First-principles data

CoRhSn4 [I4/mcm] | DFT (r2SCAN) | nearest-neighbour bond length d(Rh–Sn): 2.78 Å | nearest-neighbour bond length d(Co–Sn): 2.83 Å
RuCoPbO6 [P312], at 6 GPa | DFT (r2SCAN) (remark: without LO-TO splitting) | highest optical phonon frequency at Γ: 683 1/cm
Cu3GaAl2Se6 [C2] | DFT (r2SCAN) (remark: signs depend on the cell's orientation) | Pockels tensor component r61: 1.83 pm/V | Pockels tensor component r43: -1.73 pm/V | Pockels tensor component r12: 1.72 pm/V | Pockels tensor component r32: -1.59 pm/V | Pockels tensor component r52: 0.18 pm/V | Pockels tensor component r63: 0.17 pm/V
RuInSn2 [Cmcm] | DFT (r2SCAN) | small-sphere absorption in water over the 400–700 nm range: 8.5 μm²/μm³ | small-sphere absorption in water over the 700–1350 nm range: 4.1 μm²/μm³
Ti4PtS10 [C2/m], +3% biaxial strain in the (001) plane | r²SCAN+rVV10 | longest Ti–neighbour distance in the first coordination sphere: 2.464 Å | perpendicular strain ε⊥ along the (001) normal: -2.083 %
Mo2Mn6P3 [Pmmn] | DFT (r2SCAN) | Fermi-level DOS projected onto Mo 4d orbitals (per eV per Mo atom): 0.77 | Fermi-level DOS projected onto Mn 3d orbitals (per eV per Mn atom): 0.64 | Fermi-level DOS projected onto P 3p orbitals (per eV per P atom): 0.12
BiInS3 [P21/m] | r²SCAN+rVV10 | BTE-calculated LTC along the a axis at 300 K using r2SCAN: 1.31 W/mK | lattice thermal cond. κ_latt ∥ b (T = 300 K, r2SCAN, Boltzmann eq.): 2.40 W/mK | r2SCAN BTE lattice thermal conductivity along c at 300 K: 1.52 W/mK | phonon MFP at 50% of cumulative κL at 300 K from the Boltzmann transport equation with r2SCAN: 24.2 nm | average LTC at 300 K excluding isotope scattering, from r2SCAN Boltzmann transport calculations: 1.73 W/mK | proportion of heat-carrying phonon scattering due to four-phonon interactions in an r2SCAN BTE calculation at 300 K: 9.5 %
MnS2 [Pnnm] | r²SCAN with spin–orbit coupling | μ₀M_spin: 0.67 T
MoTeO6 [R-3], substitutional N impurity at the O site (N_O), in equilibrium with the phases into which the crystal would decompose | r²SCAN with HSE06 band edges | formation energy at the VBM for charge state +3: -1.17 eV | formation energy at the VBM for charge state +2: 0.69 eV | formation energy at the VBM for charge state -1: 6.61 eV
PbFe2(SeO3)4 [P1] | hybrid DFT (HSE06) | calculated Eg (direct): 3.25 eV | calculated Eg (with SOC): 3.21 eV
Ag2O(SO4) [C2/m] | DFT (r2SCAN) | F_vib including zero-point energy at 50 K: 74 meV per atom | F_vib including zero-point energy at 100 K: 70 meV per atom | F_vib including zero-point energy at 200 K: 56 meV per atom | F_vib including zero-point energy at 298 K: 35 meV per atom | F_vib including zero-point energy at 600 K: -65 meV per atom | F_vib including zero-point energy at 1000 K: -251 meV per atom
Mn(SO4)2 [C2/m] | r²SCAN+U+rVV10 | E_above_hull: 63 meV per atom | mass density: 3.02 g cm⁻³
rock salt SrSe [Fm-3m] | r²SCANh | static dielectric constant κ: 10.2; vs observed: static permittivity 8.5
C5H9NO2 [P212121] | r²SCAN+rVV10 | E_above_hull: 142 meV per atom | crystal binding energy relative to isolated atoms: 4.48 eV per atom | mass density: 1.38 g cm⁻³
PrMn2Si2 [I4/mmm], (001) surface plane | DFT (r2SCAN) | electron work function: 2.41 eV
TaGeAs [I4mm] | DFT (r2SCAN) | lowest optical-branch frequency at the BZ center (negative for an imaginary mode): 158.7 1/cm
Nb4MoSe9S [R3m] | r²SCAN+rVV10 | nearest-neighbour bond length d(Nb–S): 2.48 Å | nearest-neighbour bond length d(Mo–Se): 2.55 Å | nearest-neighbour bond length d(Nb–Se): 2.60 Å
Cu2Al [Fm-3m] | DFT-PBEsol | lowest optical-branch frequency at the BZ center (negative for an imaginary mode): 144.2 1/cm
LiCa2ReN4 [P21/m] | DFT (r2SCAN) | compression modulus: 96 GPa
La4Bi2SbP [P2/m] | r²SCAN+rVV10 | ⟨q_Bader⟩(La): 1.60 e | ⟨q_Bader⟩(Bi): -1.51 e | ⟨q_Bader⟩(Sb): -1.60 e | ⟨q_Bader⟩(P): -1.78 e
NaSrAs [P-62m] | r²SCAN+rVV10 and r²SCAN | electron Fröhlich coupling constant: 0.704 | Eb (electron polaron): 16 meV | m*_pol (electron): 0.18 m_0 | Fröhlich α (holes): 1.26 | binding energy E_pol of a hole polaron: 29 meV | polaron effective mass mp* (holes): 0.50 m_0
Ge3Ga3Sb3SeS2 [P31m], -2% uniaxial strain along [11-20] | rVV10 | calculated minimum direct band gap: 0.501 eV
Ca2AlGaNb2O10 [C2] | HSE06+BSE | lowest direct exciton binding energy: 0.792 eV | n_BSE(589 nm): 2.153
CoSO4 [P3121] | r²SCAN+U | E_above_hull: 42 meV per atom | mass density: 3.25 g cm⁻³; vs observed: CoSO4 (H0_9 type, Pnma): density 3.71 g/cm³
Ag2MgGeS4 [I-4], (112) surface plane, S-terminated, with Ag2MgGe beneath, from the bulk band edges | hybrid DFT (HSE06) | conduction band minimum below the vacuum level: 5.08 eV
GeS(100) on top of MgS(100) | r²SCAN+rVV10 | ideal work of separation: 0.338 J/m^2 | shortest film–substrate distance: 3.07 Å | interfacial dipole energy: 0.258 eV
RbMn(CN)3 [P21/c] | DFT (r2SCAN) | conduction-band effective mass at 13° from the normal to the (001) plane: 1.9 m_0 | electron effective mass along the b axis: 2.3 m_0 | electron effective mass at 13° from the a axis: 2.9 m_0
La4Ir [I41/amd] | DFT (r2SCAN) | shear modulus of elasticity: 16.2 GPa | Young's modulus E: 42.2 GPa | Poisson's ratio: 0.30 | mass density: 7.04 g cm⁻³ | bulk modulus of elasticity: 35.5 GPa | universal anisotropy index A^U: 0.07
HgMnF6 [R-3] | r²SCAN+U shifted to the HSE06 gap | optical absorption edge at 1 μm⁻¹ (direct transitions only): 4.55 eV | calculated absorption threshold measured from the band-gap energy: 0.19 eV | optical absorption edge at 10 μm⁻¹ (direct transitions only): 4.90 eV | optical absorption coefficient for vertical transitions at a wavelength of 589 nm: 0.00 per μm | photovoltaic efficiency limit of a 0.5 μm film from direct optical transitions: 0.0 %
Hf3PtS3Se5 [P3m1], +1% biaxial strain in the (0001) plane | rVV10 | E_strained − E_unstrained: 2.165 meV per atom | mean in-plane normal stress in the tension-positive convention: 1.440 GPa
BiSiSe3 [R-3] | r²SCAN+rVV10 | monolayer electron affinity: 4.16 eV | monolayer thickness excluding van der Waals radii: 3.74 Å | relaxation strain of the exfoliated layer: -0.2 % | center-to-center distance between adjacent layers in the bulk: 6.85 Å | shortest interlayer contact: 3.81 Å
Be2PN3 [Cmc21], substitutional Se impurity at the N site (Se_N) (next to 3 Be and 1 P), 1 in 18 | hybrid DFT (HSE06) (remark: doubtful: two programs disagree under PBEsol) | substitution energy: 6.85 eV